Calculated properties

P21/c BaO2H2(001) on P63mc GaN(10-10) by r2SCAN+rVV10 -> interfacial work of separation 1.41 J/m2, shortest interatomic distance across the interface 1.91 Å, interface dipole (ID) -2.77 eV
Fm-3m PaN(100) on Cmcm FeAl6(111) by r2SCAN+rVV10 -> interfacial work of separation 2.38 J/m2, shortest interatomic distance across the interface 2.00 Å, work function of the film minus that of the substrate -1.63 eV
P6/mmm BaAg5(11-21) on Pbam Pb3O4(100) by r2SCAN+rVV10 (remark: this method failed a lab check: work of separation) -> interfacial work of separation 1.23 J/m2
monoclinic AlGa3N4(010) [wurtzite (11-20)]/cubic MgAl2O4(111) interface by r2SCAN+rVV10 -> interfacial work of separation 2.18 J/m2, shortest interatomic distance across the interface 1.79 Å, interface dipole (ID) 2.14 eV
cubic Mo3Si(111)/hexagonal Sc2O2S(0001) interface by r2SCAN+rVV10 (remark: this method failed a lab check: work of separation) -> interfacial work of separation 2.03 J/m2
Fm-3m Ca(100) on I4/mmm Ca4P2O(001) by r2SCAN+rVV10 (remark: this method failed a lab check: work of separation) -> interfacial work of separation 0.722 J/m2
zircon-type NbBO4(110)/cubic BaO(100) interface by r2SCAN+rVV10 -> interfacial work of separation 0.42 J/m2, shortest interatomic distance across the interface 2.85 Å, interface dipole (ID) 1.85 eV
orthorhombic SrN6(001)/orthorhombic BaGeO3(001) interface by r2SCAN+rVV10 -> interfacial work of separation 0.57 J/m2, shortest interatomic distance across the interface 2.47 Å, interface dipole (ID) 2.28 eV
Fm-3m Rb2Te(111) on Pnma SrGd2O4(100) by r2SCAN+rVV10 -> interfacial work of separation 0.452 J/m2, shortest interatomic distance across the interface 2.65 Å, interface dipole (ID) -0.0853 eV
X1-La2SiO5(100)/orthorhombic AgCuS(001) interface by r2SCAN+rVV10 -> interfacial work of separation 0.939 J/m2, shortest interatomic distance across the interface 1.98 Å, interface dipole (ID) -2.12 eV
hexagonal Sc2O2S(0001)/orthorhombic BaPdS2(110) interface by r2SCAN+rVV10 -> interfacial work of separation 0.43 J/m2, shortest interatomic distance across the interface 2.73 Å, interface dipole (ID) 0.82 eV
Fm-3m BaTe(100) on R-3m UO2F2(0001) by r2SCAN+rVV10 -> interfacial work of separation 0.39 J/m2, shortest interatomic distance across the interface 2.78 Å, interface dipole (ID) -2.10 eV
P63/mmc BaNiO3(10-10) on R-3m Ba3P2O8(0001) by r2SCAN+rVV10 -> interfacial work of separation 0.819 J/m2, shortest interatomic distance across the interface 2.89 Å, interface dipole (ID) 0.104 eV
cubic RbH(100)/cubic NaBr(100) interface by r2SCAN+rVV10 -> interfacial work of separation 0.340 J/m2, shortest interatomic distance across the interface 2.97 Å, interface dipole (ID) -1.63 eV
orthorhombic TlI(001)/cubic GaAs(110) interface by r2SCAN+rVV10 -> interfacial work of separation 0.441 J/m2, shortest interatomic distance across the interface 2.74 Å, interface dipole (ID) -0.806 eV
hexagonal MnBi(10-10)/rhombohedral Al4C3(0001) interface by r2SCAN+rVV10 (remark: this method failed a lab check: work of separation) -> interfacial work of separation 0.409 J/m2
Pm-3m KMgF3(110) on Fd-3m Ge(110), fit 2 by r2SCAN+rVV10 -> interfacial work of separation 0.673 J/m2, shortest interatomic distance across the interface 2.11 Å, interface dipole (ID) -1.35 eV
R-3m Bi2Te2Se(0001) on P21/m HfSe3(001) by r2SCAN+rVV10 -> interfacial work of separation 0.29 J/m2, shortest interatomic distance across the interface 3.81 Å, interface dipole (ID) 0.06 eV
Fm-3m CoSi2(110) on R3m GeTe(11-20) by r2SCAN+rVV10 (remark: this method failed a lab check: work of separation) -> interfacial work of separation 1.40 J/m2
orthorhombic SrHfO3(010)/orthorhombic PbZrO3(001) interface by r2SCAN+rVV10 -> interfacial work of separation 2.78 J/m2, shortest interatomic distance across the interface 2.06 Å, interface dipole (ID) -1.22 eV
hexagonal BN(0001)/rhombohedral Bi2Te2Se(0001) interface by r2SCAN+rVV10 -> interfacial work of separation 0.284 J/m2, shortest interatomic distance across the interface 3.68 Å, interface dipole (ID) -0.235 eV
hexagonal Ti(0001)/cubic InAs(111)A interface by r2SCAN+rVV10 (remark: this method failed a lab check: work of separation) -> interfacial work of separation 2.95 J/m2
rutile IrO2(110)/cubic Mg2Sn(110) interface by r2SCAN+rVV10 (remark: this method failed a lab check: work of separation) -> interfacial work of separation 2.89 J/m2
rhombohedral RbSmO2(0001)/orthorhombic Ag2GeS3(100) interface by r2SCAN+rVV10 -> interfacial work of separation 0.297 J/m2, shortest interatomic distance across the interface 3.43 Å, interface dipole (ID) -2.69 eV
Tl(0001) deposited on Mo-terminated A15-structured Mo3Si(001) by r2SCAN+rVV10 -> interfacial work of separation 2.03 J/m2, work of adhesion (lesser of the work of separation and twice the metal surface energy) 0.94 J/m2, contact angle θ 0 deg, interfacial separation 1.84 Å
I4/mmm In(001) on Fm-3m ScB12(100) by r2SCAN+rVV10 -> interfacial work of separation 1.97 J/m2, shortest interatomic distance across the interface 2.36 Å, work function of the film minus that of the substrate -1.06 eV
P6/mmm YSi2(10-11) on P-3m1 Ge2Sb2Te5(0001) by r2SCAN+rVV10 (remark: this method failed a lab check: work of separation) -> interfacial work of separation 0.53 J/m2
bcc Nb(100)/rhombohedral MgCN2(01-12) interface by r2SCAN+rVV10 (remark: this method failed a lab check: work of separation) -> interfacial work of separation 1.67 J/m2
Immm Sr2PdO3(001) on P4/mmm Ca3BN3(100) by r2SCAN+rVV10 -> interfacial work of separation 0.988 J/m2, shortest interatomic distance across the interface 2.24 Å
cubic LaAlO3(110)/monoclinic ZrSe3(001) interface by r2SCAN+rVV10 -> interfacial work of separation 0.45 J/m2, shortest interatomic distance across the interface 3.31 Å, interface dipole (ID) 0.35 eV
cubic AgBr(110)/orthorhombic LaCrO3(100) interface by r2SCAN+rVV10 -> interfacial work of separation 1.21 J/m2, shortest interatomic distance across the interface 2.17 Å, interface dipole (ID) -0.142 eV
cubic InP(100)/orthorhombic In4Se3(010) interface by r2SCAN+rVV10 -> interfacial work of separation 0.387 J/m2, shortest interatomic distance across the interface 2.70 Å, interface dipole (ID) -0.121 eV